Simulation summary

With r2SCAN, we obtain for AgMgAlO3 (R3m) a volume of the conventional unit cell (hexagonal axes, 18 atoms) of 194.0 Å³ and a volume per atom of 10.78 Å³. With LDA, we obtain for Si2Br (R-3m) a volume of the conventional unit cell (hexagonal axes) of 422.7 Å³ and a number of atoms in the cell of 18.